With r²SCAN + spin-orbit coupling, we obtain for p-type conduction in Cu₄TiSe₄ (I4̄2m) (remark: The undoped crystal's own electrons and holes change the coefficient by 10 μV/K or more up to 10¹⁸ per cm³ at 900 K, and the second set's often at heavier doping and lower temperature too. Those values hang on the gap, and on giving electrons and holes the same relaxation time. r2SCAN usually makes a gap too narrow. HSE06 gives these bands a gap of 2.05 eV) a maximum power factor divided by relaxation time at 300 K of 28 ×10¹⁰ W/(m K² s), a maximum power factor divided by relaxation time at 600 K of 51 ×10¹⁰ W/(m K² s) and a maximum power factor divided by relaxation time at 900 K of 59 ×10¹⁰ W/(m K² s).
With HSE06 + spin-orbit coupling, we obtain for n-type carriers in BaCaTaN₃ (Cmcm) a largest ratio of power factor to scattering time at 600 K with a thermopower of at least 100 μV/K in magnitude of 18 ×10¹⁰ W/(m K² s).
Calculations on electrons in Y2ZnO4 (C2/m) with HSE06 + spin-orbit coupling yield a maximum power factor divided by relaxation time at 300 K of 3.0 ×10¹⁰ W/(m K² s), a maximum power factor divided by relaxation time at 600 K of 8.2 ×10¹⁰ W/(m K² s) and a maximum power factor divided by relaxation time at 900 K of 14 ×10¹⁰ W/(m K² s).
Calculations on n-type carriers in Ba₂CaGa₂As₄ (C2/m) with r²SCAN + spin-orbit coupling (remark: The undoped crystal's own electrons and holes change the coefficient by 10 μV/K or more up to 10¹⁸ per cm³ at 300 K, up to 10¹⁹ at 600 K and up to 10²⁰ at 900 K, and the second set's often at heavier doping and lower temperature too. Those values hang on the gap, and on giving electrons and holes the same relaxation time. r2SCAN usually makes a gap too narrow. HSE06 gives these bands a gap of 0.52 eV) yield a maximum power factor divided by relaxation time at 300 K of 10 ×10¹⁰ W/(m K² s), a maximum power factor divided by relaxation time at 600 K of 25 ×10¹⁰ W/(m K² s) and a maximum power factor divided by relaxation time at 900 K of 33 ×10¹⁰ W/(m K² s).